Calculated properties

Crystal	Symmetry	Method	Result
GaN	P-6m2	PBEsol	unit cell volume (2 atoms) 19.91 Å³
TiCaRb₂O₄	I-4	r²SCAN	unit cell volume (Z = 2) 309.1 Å³
Hf3TeS2H3Br3	Cm	MACE-MPA-0+D3(BJ) (machine-learned potential)	cell volume 450.0 Å³; number of formula units Z 2
TiNbC	P3m1	PET-OMat-S (machine-learned potential)	unit cell volume 41.27 Å³; number of formula units Z 1
B19 VPt	Pmma	HISS+SOC	unit cell volume (4 atoms) 55.09 Å³; volume per atom 13.77 Å³
NbO₅P	P4₁2₁2	r²SCAN	cell volume 404.9 Å³; number of formula units Z 4; volume per atom 14.46 Å³
AsSbSeTe₂	Cm	PET-MAD-S 1.6+D3(BJ) (machine-learned potential)	cell volume 572.0 Å³; number of formula units Z 4
MoVN₂	P312	PET-OMat-S (machine-learned potential)	cell volume (12 atoms) 113.1 Å³; volume per atom 9.422 Å³
CdK₂O₂	Pbcn	HSE06	cell volume V 385.8 Å³; number of atoms in the cell 20
Al₂Co₃Fe	P-3m1	r²SCAN	unit-cell volume 67.86 Å³; number of atoms in the cell 6
In₈P₆AsSb	Cm	GFN1-xTB (tight binding)	unit cell volume 881.5 Å³; number of formula units Z 2; volume per atom 27.55 Å³
BeLi₂F₄	R-3	revPBE+D3	unit cell volume (hexagonal axes, 126 atoms) 1394 Å³